Simulation summary

KRhF5 (Imma) by r2SCAN shifted to the HSE06 gap => calculated blueshift of the absorption onset from the bandgap 0.47 eV, photon energy at which the direct absorption coefficient reaches 10 μm⁻¹ 3.35 eV, α at 589 nm (direct transitions only) 0.00 per μm, ideal solar cell efficiency for a 0.5 μm thick absorber with direct absorption only 2.3 %
NpI4Cl (I4/m) by r2SCAN+rVV10 shifted to the HSE06 gap => calculated blueshift of the absorption onset from the bandgap 0.10 eV, photon energy at which the direct absorption coefficient reaches 10 μm⁻¹ 0.96 eV, α at 589 nm (direct transitions only) 16 per μm, ideal solar cell efficiency for a 0.5 μm thick absorber with direct absorption only 20.0 %
LaO3Sb (P21/m) by r2SCAN+rVV10 shifted to the HSE06 gap => calculated blueshift of the absorption onset from the bandgap 0.05 eV, photon energy at which the direct absorption coefficient reaches 10 μm⁻¹ 3.55 eV, α at 589 nm (direct transitions only) 0.00 per μm, ideal solar cell efficiency for a 0.5 μm thick absorber with direct absorption only 14.7 %
Tl2AgNp3O12 (R-3m) by r2SCAN shifted to the HSE06 gap => calculated blueshift of the absorption onset from the bandgap 0.60 eV, photon energy at which the direct absorption coefficient reaches 10 μm⁻¹ 3.06 eV, α at 589 nm (direct transitions only) 0.00 per μm, ideal solar cell efficiency for a 0.5 μm thick absorber with direct absorption only 8.8 %
In2O4Zn (Pnma) by r2SCAN shifted to the HSE06 gap => calculated blueshift of the absorption onset from the bandgap 0.71 eV, photon energy at which the direct absorption coefficient reaches 10 μm⁻¹ 4.07 eV, α at 589 nm (direct transitions only) 0.00 per μm, ideal solar cell efficiency for a 0.5 μm thick absorber with direct absorption only 6.1 %
F8In2MoRb (C2/m) by r2SCAN+U shifted to the HSE06 gap => calculated blueshift of the absorption onset from the bandgap 0.17 eV, photon energy at which the direct absorption coefficient reaches 10 μm⁻¹ 2.81 eV, α at 589 nm (direct transitions only) 0.00 per μm, ideal solar cell efficiency for a 0.5 μm thick absorber with direct absorption only 10.8 %
Br6Li2MnTl (R-3) by r2SCAN+U+rVV10 shifted to the HSE06 gap => calculated blueshift of the absorption onset from the bandgap 0.18 eV, photon energy at which the direct absorption coefficient reaches 10 μm⁻¹ 1.68 eV, α at 589 nm (direct transitions only) 7.7 per μm, ideal solar cell efficiency for a 0.5 μm thick absorber with direct absorption only 26.3 %
BrHSTl2 (P21/m) by r2SCAN+rVV10 shifted to the HSE06 gap => calculated blueshift of the absorption onset from the bandgap 0.10 eV, photon energy at which the direct absorption coefficient reaches 10 μm⁻¹ 3.05 eV, α at 589 nm (direct transitions only) 0.00 per μm, ideal solar cell efficiency for a 0.5 μm thick absorber with direct absorption only 13.3 %
O4Rh2Sr (Pnma) by r2SCAN shifted to the HSE06 gap => calculated blueshift of the absorption onset from the bandgap 0.40 eV, photon energy at which the direct absorption coefficient reaches 10 μm⁻¹ 3.19 eV, α at 589 nm (direct transitions only) 0.00 per μm, ideal solar cell efficiency for a 0.5 μm thick absorber with direct absorption only 7.3 %
KSnBi (P63mc) by r2SCAN+rVV10 shifted to the HSE06 gap => calculated blueshift of the absorption onset from the bandgap 0.11 eV, photon energy at which the direct absorption coefficient reaches 10 μm⁻¹ 1.40 eV, α at 589 nm (direct transitions only) 42 per μm, ideal solar cell efficiency for a 0.5 μm thick absorber with direct absorption only 0.4 %
CuAsTe3 (Cmc21) by r2SCAN+rVV10 shifted to the HSE06 gap => calculated blueshift of the absorption onset from the bandgap 0.30 eV, photon energy at which the direct absorption coefficient reaches 10 μm⁻¹ 0.84 eV, α at 589 nm (direct transitions only) 69 per μm, ideal solar cell efficiency for a 0.5 μm thick absorber with direct absorption only 3.0 %
BaSb2Te4 (Cmcm) by r2SCAN+rVV10 shifted to the HSE06 gap => calculated blueshift of the absorption onset from the bandgap 0.17 eV, photon energy at which the direct absorption coefficient reaches 10 μm⁻¹ 1.02 eV, α at 589 nm (direct transitions only) 62 per μm, ideal solar cell efficiency for a 0.5 μm thick absorber with direct absorption only 10.1 %